* orthorhombic Ca3Al5 [Cmcm, orthorhombic]: r2SCAN E_hull 25 meV per atom, cohesive energy (E_coh) 3.35 eV per atom, electronic density of states at the Fermi level N(EF) 0.28 per eV per atom, bare electronic specific heat coefficient γ 5.28 mJ/(mol K²), mass density 2.21 g/cm3
* orthorhombic MnCoGe [Pnma, orthorhombic]: r2SCAN E_hull 21 meV per atom, cohesive energy (E_coh) 4.17 eV per atom, electronic density of states at the Fermi level N(EF) 0.16 per eV per atom, bare electronic specific heat coefficient γ 1.14 mJ/(mol K²), mass density 7.96 g/cm3